r2SCAN+rVV10 run on Ce4MnBr5 [No. 12] finished: mean Bader charge (Ce) = 1.33 e, mean Bader charge (Mn) = -1.58 e, mean Bader charge (Br) = -0.75 e
DFT (r2SCAN) run on AgSbSe2 [No. 15] finished: mean Bader charge (Ag) = 0.41 e, mean Bader charge (Sb) = 0.96 e, mean Bader charge (Se) = -0.69 e
DFT (r2SCAN) run on Ti6Ru7Al16 [Fm-3m] finished: mean Bader charge (Ti) = 1.21 e, mean Bader charge (Ru) = -4.56 e, mean Bader charge (Al) = 1.54 e
DFT (r2SCAN) run on ScZr3F15 [No. 167] finished: mean Bader charge (Sc) = 2.29 e, mean Bader charge (Zr) = 2.95 e, mean Bader charge (F) = -0.74 e